TiNbSi4 (space group Amm2) was studied in DFT-PBEsol, where its cell volume (12 atoms) equals 171.2 Å³.

Si6C3SnGe2 (space group Cm) was studied in MACE-MPA-0 (machine-learned potential), where its cell volume equals 393.7 Å³ and its number of formula units Z equals 2.

La4RuSn2 (space group C2/m) was studied in DFT (r2SCAN), where its cell volume (Z = 2) equals 432.9 Å³ and its volume per atom equals 30.92 Å³.

Within MACE-MPA-0+D3(BJ) (machine-learned potential), PbBiTe3 (space group P-31m) (remark: doubtful: it relaxed to a cell whose proportions differ from the given one's by over 8%) is found to have a cell volume of 351.1 Å³ and a number of atoms in the cell of 10.

Within SevenNet-l3i5 (machine-learned potential), CoNiGeSi (space group P21) is found to have a cell volume of 95.31 Å³ and a number of atoms in the cell of 8.

Within DFT-PBEsol, Li2ZnGeSe4 (space group I-42m) is found to have a cell volume of 362.7 Å³ and a number of formula units Z of 2.

Within DFT (r2SCAN), AuPbAs (space group R3m) is found to have a cell volume (hexagonal axes) of 289.3 Å³, a number of atoms in the cell of 9 and a volume per atom of 32.14 Å³.

NiMn2Se4 (space group Fd-3m) was studied in DFT (r2SCAN), where its cell volume (56 atoms) equals 1122 Å³ and its volume per atom equals 20.04 Å³.

Within DFT (r2SCAN), Cd2SSe (space group P4/mmm) is found to have a cell volume of 87.06 Å³ and a number of formula units Z of 1.

Within r2SCAN+rVV10, CsZn4Al5Te12 (space group P1) is found to have a cell volume of 692.1 Å³ and a number of atoms in the cell of 22.

Within PET-MAD-S 1.6 (machine-learned potential), YSc2N3 (space group Cmcm) is found to have a cell volume (24 atoms) of 351.0 Å³.

Ir4SnSi2 (space group I4/mcm) was studied in DFT (r2SCAN), where its cell volume (Z = 4) equals 444.4 Å³ and its volume per atom equals 15.87 Å³.

Ni3SnIn2 (space group P-6m2) was studied in optB86b-vdW, where its cell volume (Z = 1) equals 103.0 Å³.

Within PBEsol+U, Cu2AlGaS4 (space group I-4) is found to have a cell volume (16 atoms) of 291.2 Å³.

Within DFT (r2SCAN), Mo3Re2Os2C4 (space group R3m) is found to have a cell volume (hexagonal axes, Z = 3) of 374.6 Å³ and a volume per atom of 11.35 Å³.

WMoS3Se (space group P3m1) was studied in DFT (LDA), where its cell volume equals 105.3 Å³, its number of formula units Z equals 1 and its volume per atom equals 17.55 Å³.